Computed values

At the r²SCAN+DMFT at 600 K with a fixed double counting level, tetragonal NiCo2Si in I-4m2 (double counting: fixed, bands: r2scan, kelvin: 600) shows a proportion of states on the magnetic ions at the poorer edge of the DMFT band gap, defined as 0 if the gap is absent or set by a broad band of 0.00 %.
At the r²SCAN+DMFT at 600 K level, orthorhombic Mn2CaF6 in Ccce (double counting: following, bands: r2scan, kelvin: 600) shows a proportion of states on the magnetic ions at the poorer edge of the DMFT band gap, defined as 0 if the gap is absent or set by a broad band of 87 %.
At the PBEsol+DMFT at 600 K level, trigonal Ti9O2N4 in P-3c1 shows a proportion of states on the magnetic ions at the poorer edge of the DMFT band gap, defined as 0 if the gap is absent or set by a broad band of 0.00 %.
According to PBEsol+DMFT at 840 K with U = 9.7 eV, J = 1.23 eV and a fixed double counting, orthorhombic PdCoGe in Pnma (u: 9.7, j: 1.23, double counting: fixed, bands: pbesol, kelvin: 840) has a proportion of states on the magnetic ions at the poorer edge of the DMFT band gap, defined as 0 if the gap is absent or set by a broad band of 0.00 %.
At the PBEsol+DMFT at 600 K with a fixed double counting level, hexagonal MnNbSi in P-62m (double counting: fixed, bands: pbesol, kelvin: 600) shows a proportion of states on the magnetic ions at the poorer edge of the DMFT band gap, defined as 0 if the gap is absent or set by a broad band of 0.00 %.
According to r²SCAN+DMFT at 600 K with U = 8.5 eV, J = 0.93 eV and a fixed double counting, tetragonal Tc3P in I-42m (u: 8.5, j: 0.93, double counting: fixed, bands: r2scan, kelvin: 600) has a proportion of states on the magnetic ions at the poorer edge of the DMFT band gap, defined as 0 if the gap is absent or set by a broad band of 0.00 %.
According to PBEsol+DMFT at 600 K with U = 4.1 eV, J = 0.6 eV and a fixed double counting, orthorhombic ordered Zr0.5Ti0.5CrSn0.5Ge0.5 in Pmc2_1 (u: 4.1, j: 0.6, double counting: fixed, bands: pbesol, kelvin: 600) has a proportion of states on the magnetic ions at the poorer edge of the DMFT band gap, defined as 0 if the gap is absent or set by a broad band of 0.00 %.
At the PBEsol+DMFT at 600 K with a fixed double counting level, orthorhombic MnZrB4 in Pbam shows a proportion of states on the magnetic ions at the poorer edge of the DMFT band gap, defined as 0 if the gap is absent or set by a broad band of 0.00 %.
According to PBEsol+DMFT at 600 K with a fixed double counting, Co3Cu5 in P4/mmm has a proportion of states on the magnetic ions at the poorer edge of the DMFT band gap, defined as 0 if the gap is absent or set by a broad band of 0.00 %.
At the PBEsol+DMFT at 600 K with a fixed double counting level, rhombohedral NiCo in R-3m (double counting: fixed, bands: pbesol, kelvin: 600) shows a proportion of states on the magnetic ions at the poorer edge of the DMFT band gap, defined as 0 if the gap is absent or set by a broad band of 0.00 %.
According to r²SCAN+DMFT at 600 K with a fixed double counting, orthorhombic Ni3Co2Ca in Cmmm has a proportion of states on the magnetic ions at the poorer edge of the DMFT band gap, defined as 0 if the gap is absent or set by a broad band of 0.00 % and a DMFT lasting moment m averaged over the Co sites of 0.74 μB.
At the PBEsol+DMFT at 600 K with a fixed double counting level, orthorhombic GaTi4C2 in Cmcm shows a proportion of states on the magnetic ions at the poorer edge of the DMFT band gap, defined as 0 if the gap is absent or set by a broad band of 0.00 %.
According to PBEsol+DMFT at 600 K with a fixed double counting, orthorhombic SnFe9 in Cmmm (double counting: fixed, bands: pbesol, kelvin: 600) has a proportion of states on the magnetic ions at the poorer edge of the DMFT band gap, defined as 0 if the gap is absent or set by a broad band of 0.00 % and a DMFT lasting moment m averaged over the Fe sites of 1.88 μB.
At the r²SCAN+DMFT at 600 K with a fixed double counting level, cubic Ru2WMg in Fm-3m shows a proportion of states on the magnetic ions at the poorer edge of the DMFT band gap, defined as 0 if the gap is absent or set by a broad band of 0.00 %.
According to r²SCAN+DMFT at 600 K with a fixed double counting, cubic SnRhCoV in F-43m (double counting: fixed, bands: r2scan, kelvin: 600) has a proportion of states on the magnetic ions at the poorer edge of the DMFT band gap, defined as 0 if the gap is absent or set by a broad band of 0.00 %.
At the r²SCAN+DMFT at 600 K with a fixed double counting level, tetragonal Fe5Nb4MgSb5 in I-4 (double counting: fixed, bands: r2scan, kelvin: 600) shows a proportion of states on the magnetic ions at the poorer edge of the DMFT band gap, defined as 0 if the gap is absent or set by a broad band of 0.00 %.
According to r²SCAN+DMFT at 600 K with a fixed double counting, NiAs-type iron monoantimonide in P6_3/mmc (double counting: fixed, kelvin: 600) has a proportion of states on the magnetic ions at the poorer edge of the DMFT band gap, defined as 0 if the gap is absent or set by a broad band of 0.00 %.
At the PBEsol+DMFT at 600 K with a fixed double counting level, MgMn2 in P63/mmc (double counting: fixed, bands: pbesol, kelvin: 600) shows a proportion of states on the magnetic ions at the poorer edge of the DMFT band gap, defined as 0 if the gap is absent or set by a broad band of 0.00 %.
At the PBEsol+DMFT at 600 K with a fixed double counting level, tetragonal GaZnMn2 in P4/mmm shows a proportion of states on the magnetic ions at the poorer edge of the DMFT band gap, defined as 0 if the gap is absent or set by a broad band of 0.00 %.
According to r²SCAN+DMFT at 600 K with a fixed double counting, Fe4AlGeSi3 in P4mm (double counting: fixed, bands: r2scan, kelvin: 600) has a proportion of states on the magnetic ions at the poorer edge of the DMFT band gap, defined as 0 if the gap is absent or set by a broad band of 0.00 %.
At the r²SCAN+DMFT at 600 K with U = 8 eV level, trigonal IrSc2O6 in P321 (u: 8.0, double counting: following, bands: r2scan, kelvin: 600) shows a proportion of states on the magnetic ions at the poorer edge of the DMFT band gap, defined as 0 if the gap is absent or set by a broad band of 42 %.
At the PBEsol+DMFT at 600 K level, orthorhombic lanthanum cuprate in Cmce (double counting: following, kelvin: 600) shows a proportion of states on the magnetic ions at the poorer edge of the DMFT band gap, defined as 0 if the gap is absent or set by a broad band of 61 %.
At the r²SCAN+DMFT at 600 K with a fixed double counting level, cubic Sn4Rh3Fe4Ti4 in P-43m (double counting: fixed, bands: r2scan, kelvin: 600) shows a proportion of states on the magnetic ions at the poorer edge of the DMFT band gap, defined as 0 if the gap is absent or set by a broad band of 0.00 %.
At the r²SCAN+DMFT at 600 K level, Mn3ClF5 in Cmmm shows a proportion of states on the magnetic ions at the poorer edge of the DMFT band gap, defined as 0 if the gap is absent or set by a broad band of 0.00 %.
According to r²SCAN+DMFT at 600 K with U = 5 eV and a fixed double counting, orthorhombic Sn4Mn4La3 in Immm (u: 5.0, double counting: fixed, bands: r2scan, kelvin: 600) has a proportion of states on the magnetic ions at the poorer edge of the DMFT band gap, defined as 0 if the gap is absent or set by a broad band of 0.00 %.
According to r²SCAN+DMFT at 600 K, α-manganese molybdate in C2/m (double counting: following, bands: r2scan, kelvin: 600) has a proportion of states on the magnetic ions at the poorer edge of the DMFT band gap, defined as 0 if the gap is absent or set by a broad band of 3 %.
At the PBEsol+DMFT at 600 K with a fixed double counting level, orthorhombic Ti5Si4 in Pnma shows a proportion of states on the magnetic ions at the poorer edge of the DMFT band gap, defined as 0 if the gap is absent or set by a broad band of 0.00 %.
At the PBEsol+DMFT at 600 K with a fixed double counting level, tetragonal Fe9Si in I4_1/a (double counting: fixed, bands: pbesol, kelvin: 600) shows a proportion of states on the magnetic ions at the poorer edge of the DMFT band gap, defined as 0 if the gap is absent or set by a broad band of 0.00 % and a DMFT lasting moment m averaged over the Fe sites of 1.74 μB.
According to PBEsol+DMFT at 600 K with a fixed double counting, orthorhombic NiVAs in Pnma has a proportion of states on the magnetic ions at the poorer edge of the DMFT band gap, defined as 0 if the gap is absent or set by a broad band of 0.00 %.
According to PBEsol+DMFT at 600 K with a fixed double counting, hexagonal Co4Cr2P3 in P-6 (double counting: fixed, bands: pbesol, kelvin: 600) has a proportion of states on the magnetic ions at the poorer edge of the DMFT band gap, defined as 0 if the gap is absent or set by a broad band of 0.00 %.
According to r²SCAN+DMFT at 600 K, rhombohedral CrMgN2 in R-3m (double counting: following, bands: r2scan, kelvin: 600) has a proportion of states on the magnetic ions at the poorer edge of the DMFT band gap, defined as 0 if the gap is absent or set by a broad band of 0.00 %.
According to r²SCAN+DMFT at 600 K with a fixed double counting, tetragonal Al4FeMn in P4/mmm has a proportion of states on the magnetic ions at the poorer edge of the DMFT band gap, defined as 0 if the gap is absent or set by a broad band of 0.00 %.